Crystal	Space group	Case	Method	Remark	Maximum zone-center phonon frequency (no LO-TO splitting) [cm^-1]
BaCaV2O7	C2	-	PBEsol	without LO-TO splitting	902
LiCo(SO4)F	P-1	-	r²SCAN+U	without LO-TO splitting	1175
TiMnSn₂O₈	#71	-	PBEsol	without LO-TO splitting	773
1T-TiTe₂	-	+0.5% [11̄00] uniaxial strain	HSE06+D3(BJ)	without LO-TO splitting	313
CaB₂GeO₆	#148	-	PBEsol	without LO-TO splitting	1230
NiV₂O₆	#14	-	r²SCAN	without LO-TO splitting	892
Ba₂Pt₃RuO₁₂	#166	-	r²SCAN	has imaginary modes; without LO-TO splitting	832
WMoSeS₃	#156	-	r²SCAN+rVV10	without LO-TO splitting	467
FeGaIrO₆	#163	-	r²SCAN+U	without LO-TO splitting	725
MgZnSSe	P4/mmm	-	WC	without LO-TO splitting	275
Hf₄RuAlC₂	#187	-	PBEsol	without LO-TO splitting	572
Co₄NiAg₃	#166	-	EAM (force field)	without LO-TO splitting	267